r2SCAN predicts that Mo2Pd3 (space group I4/mmm, #139) has a states at the Fermi level per eV per atom of its element (Mo 4d) of 1.33 and a states at the Fermi level per eV per atom of its element (Pd 4d) of 0.53.

r2SCAN predicts that Sr2Pd3Sn (space group R-3m, #166) has a states at the Fermi level per eV per atom of its element (Sr 4d) of 0.38, a states at the Fermi level per eV per atom of its element (Pd 4d) of 0.20, a states at the Fermi level per eV per atom of its element (Sn 5s) of 0.11 and a states at the Fermi level per eV per atom of its element (Sn 5p) of 0.29.

r2SCAN gives LaNiRhSnAs (space group P4/nmm, #129) a states at the Fermi level per eV per atom of its element (La 5d) of 0.61, a states at the Fermi level per eV per atom of its element (La 4f) of 0.11, a states at the Fermi level per eV per atom of its element (Ni 3d) of 0.65, a states at the Fermi level per eV per atom of its element (Rh 4d) of 0.53, a states at the Fermi level per eV per atom of its element (Sn 5s) of 0.051 and a states at the Fermi level per eV per atom of its element (Sn 5p) of 0.32.

r2SCAN predicts that NiTeS2 (space group R-3m, #166) has a states at the Fermi level per eV per atom of its element (Ni 3d) of 0.37, a states at the Fermi level per eV per atom of its element (Te 5s) of 0.039, a states at the Fermi level per eV per atom of its element (Te 5p) of 0.64 and a states at the Fermi level per eV per atom of its element (S 3p) of 0.38.

r2SCAN predicts that Ca2ScAg3 (space group P4/mmm, #123) has a states at the Fermi level per eV per atom of its element (Ca 3d) of 0.70, a states at the Fermi level per eV per atom of its element (Sc 3d) of 0.94 and a states at the Fermi level per eV per atom of its element (Ag 4d) of 0.043.

r2SCAN gives ZrNi6Al6 (space group Immm, #71) a states at the Fermi level per eV per atom of its element (Zr 4d) of 0.95, a states at the Fermi level per eV per atom of its element (Ni 3d) of 0.52 and a states at the Fermi level per eV per atom of its element (Al 3p) of 0.29.

r2SCAN predicts that Rb2GdIrO6 (space group Fm-3m) has a states at the Fermi level per eV per atom of its element (Gd 5d) of 0.088, a states at the Fermi level per eV per atom of its element (Gd 4f) of 0.041, a states at the Fermi level per eV per atom of its element (Ir 5d) of 1.79 and a states at the Fermi level per eV per atom of its element (O 2p) of 0.53.

r2SCAN+rVV10 gives Ba2MgPd3Sb4 (space group P-4m2, #115) a states at the Fermi level per eV per atom of its element (Ba 5d) of 0.24, a states at the Fermi level per eV per atom of its element (Pd 4d) of 0.29, a states at the Fermi level per eV per atom of its element (Sb 5s) of 0.024 and a states at the Fermi level per eV per atom of its element (Sb 5p) of 0.42.

r2SCAN gives Ca3Rh2H (space group C2/c, #15) a states at the Fermi level per eV per atom of its element (Ca 3d) of 0.15, a states at the Fermi level per eV per atom of its element (Rh 4d) of 0.18 and a states at the Fermi level per eV per atom of its element (H 1s) of 0.008.

r2SCAN predicts that V4Mn2Zn3C3 (space group C2/c, #15) has a states at the Fermi level per eV per atom of its element (V 3d) of 0.98, a states at the Fermi level per eV per atom of its element (Mn 3d) of 0.67, a states at the Fermi level per eV per atom of its element (Zn 3d) of 0.018 and a states at the Fermi level per eV per atom of its element (C 2p) of 0.057.

r2SCAN gives CePd2Al (space group Pnma) a states at the Fermi level per eV per atom of its element (Ce 5d) of 0.53, a states at the Fermi level per eV per atom of its element (Ce 4f) of 1.06, a states at the Fermi level per eV per atom of its element (Pd 4d) of 0.14 and a states at the Fermi level per eV per atom of its element (Al 3p) of 0.53.

r2SCAN gives SrY5Mg6 (space group Immm, #71) a states at the Fermi level per eV per atom of its element (Sr 4d) of 0.80 and a states at the Fermi level per eV per atom of its element (Y 4d) of 1.28.

r2SCAN predicts that Mn2IrGe (space group P4/mmm) has a states at the Fermi level per eV per atom of its element (Mn 3d) of 0.31, a states at the Fermi level per eV per atom of its element (Ir 5d) of 0.37, a states at the Fermi level per eV per atom of its element (Ge 4s) of 0.036 and a states at the Fermi level per eV per atom of its element (Ge 4p) of 0.22.

r2SCAN gives Mn3AlC2 (space group P6_3/mmc, #194) a states at the Fermi level per eV per atom of its element (Mn 3d) of 0.25, a states at the Fermi level per eV per atom of its element (Al 3p) of 0.12 and a states at the Fermi level per eV per atom of its element (C 2p) of 0.068.

r2SCAN predicts that MoRh5Pt2 (space group Pbam, #55) has a states at the Fermi level per eV per atom of its element (Mo 4d) of 0.58, a states at the Fermi level per eV per atom of its element (Rh 4d) of 1.17 and a states at the Fermi level per eV per atom of its element (Pt 5d) of 0.69.

r2SCAN gives SrAu2Sn2 (space group I4/mmm) a states at the Fermi level per eV per atom of its element (Sr 4d) of 0.35, a states at the Fermi level per eV per atom of its element (Au 5d) of 0.10, a states at the Fermi level per eV per atom of its element (Sn 5s) of 0.085 and a states at the Fermi level per eV per atom of its element (Sn 5p) of 0.45.

r2SCAN+U predicts that Mg2MnIrO6 (space group R3, #146) has a states at the Fermi level per eV per atom of its element (Mn 3d) of 0.12, a states at the Fermi level per eV per atom of its element (Ir 5d) of 1.43 and a states at the Fermi level per eV per atom of its element (O 2p) of 0.18.

r2SCAN gives Mn6Ga2N (space group P4/mmm, #123) a states at the Fermi level per eV per atom of its element (Mn 3d) of 0.65, a states at the Fermi level per eV per atom of its element (Ga 4s) of 0.041, a states at the Fermi level per eV per atom of its element (Ga 4p) of 0.37 and a states at the Fermi level per eV per atom of its element (N 2p) of 0.095.

r2SCAN+U gives KPu2Br8 (space group P-1, #2) a states at the Fermi level per eV per atom of its element (Pu 6d) of 0.017, a states at the Fermi level per eV per atom of its element (Pu 5f) of 2.35 and a states at the Fermi level per eV per atom of its element (Br 4p) of 0.11.

r2SCAN predicts that GdPt2AlSi (space group P4/nmm, #129) has a states at the Fermi level per eV per atom of its element (Gd 5d) of 0.72, a states at the Fermi level per eV per atom of its element (Gd 4f) of 0.041, a states at the Fermi level per eV per atom of its element (Pt 5d) of 0.36, a states at the Fermi level per eV per atom of its element (Al 3p) of 0.50 and a states at the Fermi level per eV per atom of its element (Si 3p) of 0.41.

r2SCAN gives Ca3Pt4Ge4 (space group Immm, #71) a states at the Fermi level per eV per atom of its element (Ca 3d) of 0.25, a states at the Fermi level per eV per atom of its element (Pt 5d) of 0.34, a states at the Fermi level per eV per atom of its element (Ge 4s) of 0.029 and a states at the Fermi level per eV per atom of its element (Ge 4p) of 0.42.

r2SCAN predicts that Mg3Pt3In (space group R-3m) has a states at the Fermi level per eV per atom of its element (Pt 5d) of 0.29, a states at the Fermi level per eV per atom of its element (In 5s) of 0.12 and a states at the Fermi level per eV per atom of its element (In 5p) of 0.41.

r2SCAN gives PdNb4S8 (space group P63/mmc) a states at the Fermi level per eV per atom of its element (Pd 4d) of 1.41, a states at the Fermi level per eV per atom of its element (Nb 4d) of 0.97 and a states at the Fermi level per eV per atom of its element (S 3p) of 0.32.

r2SCAN gives SrPdZn2Sn (space group Imm2, #44) a states at the Fermi level per eV per atom of its element (Sr 4d) of 0.49, a states at the Fermi level per eV per atom of its element (Pd 4d) of 0.23, a states at the Fermi level per eV per atom of its element (Zn 3d) of 0.009, a states at the Fermi level per eV per atom of its element (Sn 5s) of 0.041 and a states at the Fermi level per eV per atom of its element (Sn 5p) of 0.56.

r2SCAN+rVV10 predicts that Ba3Pt2Sb4 (space group C2/m, #12) has a states at the Fermi level per eV per atom of its element (Ba 5d) of 0.30, a states at the Fermi level per eV per atom of its element (Pt 5d) of 0.27, a states at the Fermi level per eV per atom of its element (Sb 5s) of 0.018 and a states at the Fermi level per eV per atom of its element (Sb 5p) of 0.36.

r2SCAN predicts that Zr2Rh3Cu (space group P-3m1, #164) has a states at the Fermi level per eV per atom of its element (Zr 4d) of 0.35, a states at the Fermi level per eV per atom of its element (Rh 4d) of 0.25 and a states at the Fermi level per eV per atom of its element (Cu 3d) of 0.052.

r2SCAN predicts that HfNb2Pd (space group P4mm) has a states at the Fermi level per eV per atom of its element (Hf 5d) of 0.66, a states at the Fermi level per eV per atom of its element (Nb 4d) of 0.86 and a states at the Fermi level per eV per atom of its element (Pd 4d) of 0.27.

r2SCAN gives La3Ni6Ga2 (space group Im-3m, #229) a states at the Fermi level per eV per atom of its element (La 5d) of 0.75, a states at the Fermi level per eV per atom of its element (La 4f) of 0.12, a states at the Fermi level per eV per atom of its element (Ni 3d) of 0.41, a states at the Fermi level per eV per atom of its element (Ga 4s) of 0.035 and a states at the Fermi level per eV per atom of its element (Ga 4p) of 0.71.

r2SCAN+rVV10 gives Y5Ga2Bi2 (space group Cmce, #64) a states at the Fermi level per eV per atom of its element (Y 4d) of 0.42, a states at the Fermi level per eV per atom of its element (Ga 4s) of 0.004, a states at the Fermi level per eV per atom of its element (Ga 4p) of 0.047, a states at the Fermi level per eV per atom of its element (Bi 6s) of 0.003 and a states at the Fermi level per eV per atom of its element (Bi 6p) of 0.023.

r2SCAN gives SrNiCu3 (space group Cmcm, #63) a states at the Fermi level per eV per atom of its element (Sr 4d) of 0.42, a states at the Fermi level per eV per atom of its element (Ni 3d) of 0.68 and a states at the Fermi level per eV per atom of its element (Cu 3d) of 0.10.

r2SCAN predicts that Zr4Pd2In5 (space group P2/m, #10) has a states at the Fermi level per eV per atom of its element (Zr 4d) of 0.80, a states at the Fermi level per eV per atom of its element (Pd 4d) of 0.20, a states at the Fermi level per eV per atom of its element (In 5s) of 0.029 and a states at the Fermi level per eV per atom of its element (In 5p) of 0.21.

r2SCAN gives CaMg2In (space group F-43m, #216) a states at the Fermi level per eV per atom of its element (Ca 3d) of 0.37, a states at the Fermi level per eV per atom of its element (In 5s) of 0.013 and a states at the Fermi level per eV per atom of its element (In 5p) of 0.30.